DFT results

Q: What does r2SCAN+rVV10 give for K2TlPaTe4 (P2/m)?
A: The protactinium 5f occupation number per atom is 1.7, the VBM-referenced center of mass of the occupied Pa 5f partial DOS is -1.21 eV, the tellurium 5s occupation number per atom is 1.7, the VBM-referenced center of mass of the occupied Te 5s partial DOS is -10.40 eV, the tellurium 5p occupation number per atom is 4.5 and the VBM-referenced center of mass of the occupied Te 5p partial DOS is -1.91 eV.

Q: What does r2SCAN shifted to the HSE06 gap with spin–orbit coupling give for FrTl2F7 (Cmmm, no. 65)?
A: The refractive index along the a axis at 589 nm is 1.69, the RI at 589 nm (along b) is 1.67 and the refractive index along the c axis at 589 nm is 1.66.

Task: estimate the PBE0 result for a defect pair of a substitutional Mg impurity at the Zn site and a substitutional Sn impurity at the Zn site (MgZn–SnZn) in zincite (ZnO).
Answer: association energy (positive = bound) for Mg_Zn[0] + Sn_Zn[2+] ⇌ (Mg_Zn-Sn_Zn)[2+] -0.01 eV and association energy (positive = bound) for Mg_Zn[0] + Sn_Zn[+] ⇌ (Mg_Zn-Sn_Zn)[+] -0.02 eV

Task: estimate the DFT (r2SCAN) result for cementite-type Ni3C.
Answer: C-site Vzz 0.92 ×10²¹ V/m² and EFG asymmetry parameter η at the C site 0.91

Q: What does hybrid DFT (HSE06) give for Cs2BO2(OH) (Pnma)?
A: The calculated smallest direct gap is 4.74 eV and the calculated band gap with SOC is 4.74 eV.

Task: estimate the r2SCAN+rVV10 shifted to the HSE06 gap result for C5H9Cl5MoNO2 (P21).
Answer: RI at 589 nm (along b) 1.77, principal index of refraction at λ = 589 nm with vibration direction 36° from c 1.79 and refractive index at 589 nm for light polarized at 42° to a 1.85

Task: estimate the r2SCAN shifted to the HSE06 gap result for TaSbO5 (C2/c, no. 15).
Answer: n∞ 2.03, ε_inf 4.13, real part of the complex refractive index at 589 nm 2.08, optical anisotropy Δn in the long-wavelength limit 0.195, Δn(589 nm) 0.215 and Abbe value 35

Q: What does r2SCAN+rVV10 give for amorphous B2O3-SiO2 (molar ratio 42.9:57.1) (remark: a learned potential made the glass)?
A: The mean Born charge of B is 2.22 e, the mean Born charge of O is -1.55 e and the mean Born charge of Si is 3.25 e.

Task: estimate the DFT (r2SCAN) result for a substitutional K impurity at the La site (KLa) in pyrochlore La2Sn2O7 (sublattice concentration 1/8).
Answer: calculated maximum gap around the Fermi energy 3.241 eV and calculated energy separation between the highest filled and lowest empty states 0.000 eV
In the lab, undoped La2Sn2O7 (cubic, Fd-3m) shows an optical gap of 3.93 eV (hydrothermal powder, 13 nm crystallites, from absorption edge, UV-vis diffuse reflectance).

Q: What does SevenNet-0 (machine-learned potential) give for Ti2PtPdCu2Al2 (P-4m2, no. 115) (remark: doubtful: it relaxed to a cell whose proportions differ from the given one's by over 8%)?
A: The C11 is 185.1 GPa, the C12 is 119.7 GPa, the C13 is 152.2 GPa, the C33 is 179.1 GPa and the C44 is 34.49 GPa.

Task: estimate the hybrid DFT (HSE06) result for Al2SiCN2 (Cmc2_1, no. 36).
Answer: volume 10.4 Å³/atom

Task: estimate the DFT (r2SCAN) result for Li4CuO3 (Cc, no. 9).
Answer: net magnetic moment μ 0.00 μB per atom